Calculated properties

Crystal; Symmetry; Case; Functional; Harmonic Cv(298 K) from PBEsol [J/(mol K)]; experiment
LiSn3; F-43m; element: Li; PBEsol, harmonic, at constant volume; 94.8; -
half-Heusler HfIrSb; F-43m; element: Sb; PBEsol, harmonic, at constant volume; 71.7; -
K2TeO3; P31m; -; PBEsol, harmonic, at constant volume; 129.6; -
ZrRhSb; F-43m; element: Sb; PBEsol, harmonic, at constant volume; 70.5; -
LiBeBr3; C2/m; -; PBEsol, harmonic, at constant volume; 112.5; -
Ca2IrH6; Fm-3m; element: H; PBEsol, harmonic, at constant volume; 108.0; -
PaAu2Al2; I4/mmm; element: Au; PBEsol, harmonic, at constant volume; 116.5; -
Ag2Te3Se; P-3m1; -; PBEsol, harmonic, at constant volume; 147.0; -
C14 MgZn2; -; -; PBEsol, harmonic, at constant volume; 71.1; heat capacity 75 J/(mol K) (290 to 373 K, mean over 17-100 C)
titanium diantimonide (TiSb2); I4/mcm; element: Sb; PBEsol, harmonic, at constant volume; 70.8; -
yttrium platinum antimonide (YPtSb); P63mc; element: Sb; PBEsol, harmonic, at constant volume; 72.3; -
CsMgBr3; Pm-3m; -; PBEsol, harmonic, at constant volume; 121.5; -
Ra3BaI8; Pm-3m; -; PBEsol, harmonic, at constant volume; 296; -
CsK2BiF6; Pmmm; -; PBEsol, harmonic, at constant volume; 233; -
CsLa2CuTeSe3; Cmcm; element: Cu; PBEsol, harmonic, at constant volume; 194.4; -
Na2LiCu3N2; C2/m; -; PBEsol, harmonic, at constant volume; 166.4; -